C10Cl8 (space group P21/c), Se_Cl, 4e (0.47, 0.5, 0.16) by r2SCAN+rVV10 with HSE06 band edges -> number of unpaired electrons (q = 0) 1, number of unpaired electrons (q = -1) 0.00
V2WO6 (space group P42/mnm) by r²SCAN -> modulus of rigidity (G) 103 GPa, Young's modulus E 267 GPa
HfNi3Zn2 (space group P-3m1), In_Zn (next to 3 Hf, 8 Ni and 3 Zn), 1-in-12 replacement by r2SCAN+rVV10 (remark: doubtful) -> substitutional energy 0.27 eV
Pb2ZrTiO6 (space group R3) by r²SCAN -> bulk-to-shear modulus ratio 2.86, speed of sound (longitudinal) 4.12 km/s, sound velocity vT (shear mode) 2.01 km/s, mean sound velocity vm 2.26 km/s, T_Debye 282 K, κL,min 0.79 W/mK
ferroelectric NaNO2 by LDA -> c33 86.0 GPa, c44 14.4 GPa, c66 10.1 GPa
MnInTaO6 (space group P42nm) by r2SCAN+U and HSE06 -> static relative permittivity 21.3
GeSiB2As4O13 (space group P1) by HSE (remark: without LO-TO splitting) -> maximum zone-center phonon frequency (no LO-TO splitting) 1381 1/cm
AgScP2Se6 (space group P-31c), I_Se by HSE (remark: further charges may be stable) -> (-1/+1) CTL above the VBM 1.19 eV, (-1/+1) CTL below the CBM 1.20 eV
Mn2TiSe3 (space group Pm) by r2SCAN+rVV10 -> Bader volume averaged over Mn sites 13.2 Å3, Bader volume averaged over Ti sites 11.2 Å3, Bader volume averaged over Se sites 28.0 Å3
chalcopyrite CuAlSe2 (space group I-42d), p-type conduction by PBEsol on HSE06 bands + spin-orbit coupling -> energy of the highest-frequency phonon mode 48 meV
Pd5Au7 (space group C2/m) by r²SCAN -> minimum palladium–gold bond distance d_min 2.76 Å, closest Au–Au contact distance 2.78 Å, closest Pd–Pd contact distance 2.79 Å
K2Np(PO4)2 (space group P-3) by r2SCAN+U -> E_f -2.85 eV atom⁻¹